DFT results

- Na2Si (No. 152): r2SCAN unit cell volume 279.4 Å³, number of atoms in the cell 9, volume per atom 31.05 Å³
- Sc6Ge7Br (No. 63): r²SCAN+rVV10 unit cell volume 1076 Å³, number of atoms in the cell 56, volume per atom 19.22 Å³
- PdCo6 (No. 12): PET-OMat-S (machine-learned potential) unit cell volume (14 atoms) 162.2 Å³
- tin monoselenide (SnSe) (No. 129): vdW-DF-cx unit cell volume (4 atoms) 106.8 Å³, volume per atom 26.70 Å³
- Sr2AgZn (No. 123): LDA unit cell volume 106.9 Å³, number of formula units Z 1
- Si3N (No. 65): optPBE-vdW unit cell volume (Z = 4) 531.5 Å³
- CaMgZnP2 (P3m1): r2SCAN unit cell volume 100.9 Å³, number of atoms in the cell 5, volume per atom 20.17 Å³
- NbMoN2 (No. 194): vdW-DF unit cell volume 86.92 Å³, number of formula units Z 2
- Ga2Al3As2Sb2P (No. 8): PBE unit cell volume 509.7 Å³, number of formula units Z 2
- La4In5O13 (Pbam): r²SCAN+D4 unit cell volume 620.5 Å³, number of atoms in the cell 44
- Nb5Bi (No. 65): PBEsol unit cell volume 222.2 Å³, number of formula units Z 2, volume per atom 18.51 Å³
- AuPS2 (No. 6): rev-vdW-DF2 unit cell volume (Z = 1) 88.56 Å³
- Y2Fe4Si3Ge (No. 38): PBEsol unit cell volume 294.2 Å³, number of formula units Z 2, volume per atom 14.71 Å³
- Yb2Ni4As3P (No. 38): PBEsol (remark: doubtful: it relaxed to a cell whose proportions differ from the given one's by over 8%) unit cell volume (20 atoms) 300.1 Å³
- WIr31 (Pm-3m): r2SCAN unit cell volume (32 atoms) 455.7 Å³
- manganese disulfide (MnS2) (No. 137): r²SCAN+rVV10 unit cell volume 125.3 Å³, number of atoms in the cell 6, volume per atom 20.89 Å³